{"compound": "Au4 Ga1 Sn1", "space_group": "C2/m", "method": "DFT (r2SCAN)", "electrons per atom (filled shells, Au 5d)": 9.7, "band centre from the Fermi level (filled shells, Au 5d) [eV]": -4.68, "electrons per atom (filled shells, Ga 4s)": 1.4, "band centre from the Fermi level (filled shells, Ga 4s) [eV]": -6.29, "electrons per atom (filled shells, Ga 4p)": 2.3, "band centre from the Fermi level (filled shells, Ga 4p) [eV]": -3.99}
{"compound": "CdZnSe2", "space_group": "P3m1", "system": "Tm on Cd's site, in the growth that favours it most", "method": "r²SCAN+rVV10 with HSE06 band edges", "formation energy with Fermi level at valence band top (charge +1) [eV]": -0.24, "formation energy with Fermi level at valence band top (charge 0) [eV]": 1.50}
{"compound": "Bi2 O10 Te2 W1 (100)", "space_group": "C2/c", "method": "DFT (r2SCAN)", "remark": "on (100), nearest to O", "barrier to splitting adsorbed H2 in r2SCAN [eV]": 1.06, "barrier to splitting gaseous H2 in r2SCAN [eV]": 1.004, "transition-state energy for splitting H2 in r2SCAN [eV]": 1.00}
{"compound": "Cl6 Fr2 Pt1", "space_group": "Fm-3m", "method": "r²SCAN+rVV10", "energy of formation [eV/atom]": -1.6}
{"compound": "Ge4 Ni4 Zr3", "space_group": "Immm", "method": "SOGGA", "density of states within about 0.4 eV of the Fermi level [states/eV per atom]": 0.448}
{"compound": "Au1 F4 Li1", "space_group": "C2/c", "method": "DFT (r2SCAN)", "rms displacement along one axis at 0 K (Li) [Å]": 0.090, "rms displacement along one axis at 0 K (Au) [Å]": 0.035, "rms displacement along one axis at 0 K (F) [Å]": 0.067}
{"compound": "Cu1 Fr5 O2 Te1", "space_group": "P4/mmm", "system": "-3% biaxial strain parallel to (110)", "method": "HISS", "lowest optical phonon at the zone centre (negative if imaginary) [cm⁻¹]": 26.05}
{"compound": "Co1 Hf3 Rh2", "space_group": "P4/mmm", "method": "DFT (r2SCAN)", "bulk modulus [GPa]": 176}
{"compound": "As2 Ca1 Pt2 Zr1", "space_group": "P6_3/mmc", "method": "DFT (r2SCAN)", "elastic constant (C11) [GPa]": 205, "elastic constant (C12) [GPa]": 159, "elastic constant (C13) [GPa]": 56.1, "elastic constant (C33) [GPa]": 119, "elastic constant (C44) [GPa]": 41.3}
{"compound": "Cu1 Hf1 S3 Tl1 (100)", "space_group": "Pnma", "method": "DFT (r2SCAN)", "surface energy [J/m2]": 0.2}
{"compound": "Ag1 Cu1 O10 Se4", "space_group": "P-1", "method": "HSE06+D3(BJ)", "energy of formation [eV/atom]": -0.6}
{"compound": "a-Hf-Al-O-N (cation ratio Hf:Al = 70:30, N/(N+O) = 0.5)", "method": "r²SCAN+rVV10", "remark": "a learned potential made the glass", "density [g/cm³]": 8.46}